Computed values

cubic Si1 W3 Zr2 [P4₃32] / r2SCAN / cell volume (Z = 4): 425.3 Å³
rhombohedral Fe4 Ni1 [R3̄m] / PBEsol (remark: doubtful) / cell volume (hexagonal axes, 15 atoms): 152.7 Å³ / volume per atom: 10.18 Å³
tetragonal Ga1 Mn2 Si1 [P4/mmm] / PET-OMat-S (machine-learned potential) / cell volume: 50.37 Å³ / number of atoms in the cell: 4 / volume per atom: 12.59 Å³
AgAlO2 [P63/mmc] / WC / cell volume: 88.62 Å³ / number of atoms in the cell: 8
monoclinic As1 Pd2 Sb1 Sr2 [C2/m] / PBEsol / cell volume: 595.4 Å³ / number of formula units Z: 4
orthorhombic Ge1 O4 Ti1 [Pmmm] / PBEsol / cell volume (12 atoms): 119.0 Å³
orthorhombic La1 Li1 Mn2 O6 [Pmc2₁] / r2SCAN / cell volume (20 atoms): 208.8 Å³
Si2Se2SO [C2] / AM05 / cell volume: 272.3 Å³ / number of formula units Z: 2 / volume per atom: 22.69 Å³
monoclinic Cu2 Sc1 Te4 Y1 [P2/m] / AM05 / cell volume (Z = 1): 209.9 Å³ / volume per atom: 26.24 Å³
SnSi2Ge2 [Cm] / r2SCAN / cell volume (20 atoms): 475.5 Å³ / volume per atom: 23.78 Å³
rhombohedral Al1 Mg1 O4 Sc1 [R3m] / PBEsol / cell volume (hexagonal axes, 21 atoms): 225.7 Å³ / volume per atom: 10.75 Å³
CaF2-type NiSi₂ / LDA / cell volume: 153.2 Å³ / number of atoms in the cell: 12